First-principles data

We ran r²SCAN+U on AlCrW2O8 (space group P2/c) and found that its phonon contribution to the entropy (T = 50 K) is 8 J/(mol K), its phonon contribution to the entropy (T = 100 K) is 36 J/(mol K), its phonon contribution to the entropy (T = 200 K) is 110 J/(mol K), its phonon contribution to the entropy (T = 298 K) is 185 J/(mol K), its phonon contribution to the entropy (T = 600 K) is 356 J/(mol K) and its phonon contribution to the entropy (T = 1000 K) is 500 J/(mol K).
When Pd<sub>2</sub>Ca<sub>3</sub>Ge<sub>3</sub> (space group Cmcm) is calculated with DFT (r2SCAN), the E above hull is 32 meV/atom, the crystal binding energy relative to isolated atoms is 4.04 eV atom⁻¹, the density of states at the Fermi energy is 0.59 per eV per atom, the bare Sommerfeld coefficient is 11.04 mJ/(mol K²) and the ρ is 5.41 g/cm^3.
When BC<sub>9</sub>N<sub>2</sub> (space group Cm) is calculated with r²SCAN+U+rVV10, harmonic, the r2SCAN+U top-to-bottom frequency ratio of the first phonon gap (1 if gapless) is 1, the zero-point energy (r2SCAN+U) is 167.8 meV/atom and the S<sub>vib</sub> (298 K, r2SCAN+U) is 73 J/(mol K).
We ran PBEsol+DMFT on InFe (space group P4/mmm) and found that its Sommerfeld coefficient γ is 39.42 mJ/(mol K²).
We ran r²SCAN, harmonic, at constant volume on AlAgK<sub>2</sub>As<sub>2</sub> (space group Ibam) and found that its r2SCAN harmonic phonon heat capacity at 298 K is 142.8 J/(mol K).
When NbZn2Tl (space group P4/mmm) is calculated with PBEsol+DMFT, the Sommerfeld coefficient γ is 2.944 mJ/(mol K²).
When NiVBaP<sub>2</sub> (space group I-4m2) is calculated with PBEsol+DMFT, the Sommerfeld coefficient γ is 28.305 mJ/(mol K²).
When HfTiC2 (space group P4/mmm) is calculated with DFT-PBEsol, the wavenumber of the lowest-lying optical phonon at the Brillouin zone centre (negative if imaginary) is 226.5 cm^-1, the α<sub>V</sub>/3 (300 K) is 5.948 ×10⁻⁶ K⁻¹, the in-plane (⊥ c) coefficient of linear thermal expansion at 300 K is 5.980 ×10⁻⁶ K⁻¹, the CTE ∥ c at 300 K is 5.884 ×10⁻⁶ K⁻¹, the macroscopic Grüneisen parameter at 300 K is 1.672 and the C<sub>p</sub>(300 K) is 73.72 J/(mol K).
When PtPd<sub>2</sub>Ca<sub>5</sub> (space group I4/mcm) is calculated with DFT (r2SCAN), the E above hull is 21 meV/atom, the crystal binding energy relative to isolated atoms is 3.71 eV atom⁻¹, the density of states at the Fermi energy is 0.54 per eV per atom, the bare Sommerfeld coefficient is 10.16 mJ/(mol K²), the ρ is 4.95 g/cm^3 and the formation energy with SOC is -0.658 eV atom⁻¹.
We ran r²SCAN+rVV10 on a-Ge<sub>0.38</sub>As<sub>0.21</sub>Se<sub>0.41</sub> (remark: a learned potential made the glass) and found that its vibrational entropy at 300 K is 4.67 k_B per atom and its zero-point vibrational energy (ZPVE) is 27.9 meV/atom.
When V<sub>4</sub>SiS<sub>8</sub> (space group F-43m) is calculated with PBEsol+DMFT, the Sommerfeld coefficient γ is 46.70 mJ/(mol K²).
We ran DFT (r2SCAN) on ZnMn<sub>2</sub>Sc<sub>6</sub> (space group Immm) and found that its E above hull is 77 meV/atom, its crystal binding energy relative to isolated atoms is 3.63 eV atom⁻¹, its density of states at the Fermi energy is 0.91 per eV per atom, its bare Sommerfeld coefficient is 19.26 mJ/(mol K²) and its ρ is 3.91 g/cm^3.
When a-Sn<sub>0.39</sub>Al<sub>0.31</sub>Ga<sub>0.3</sub>O<sub>1.695</sub> is calculated with r²SCAN+rVV10 (remark: a learned potential made the glass), the vibrational entropy at 300 K is 2.09 k_B per atom and the zero-point vibrational energy (ZPVE) is 76.1 meV/atom.
We ran DFT (r2SCAN) on V3Ga4 (space group P4/nmm) and found that its E above hull is 44 meV/atom, its crystal binding energy relative to isolated atoms is 3.88 eV atom⁻¹, its density of states at the Fermi energy is 0.33 per eV per atom, its bare Sommerfeld coefficient is 5.53 mJ/(mol K²) and its ρ is 6.89 g/cm^3.
When Pd<sub>2</sub>K (space group Fd-3m) is calculated with r²SCAN, harmonic, at constant volume, the r2SCAN harmonic phonon heat capacity at 298 K is 72.3 J/(mol K).
We ran r²SCAN+rVV10 on a-Si<sub>0.23</sub>Se<sub>0.77</sub> (remark: a learned potential made the glass) and found that its vibrational entropy at 300 K is 4.56 k_B per atom and its zero-point vibrational energy (ZPVE) is 35.1 meV/atom.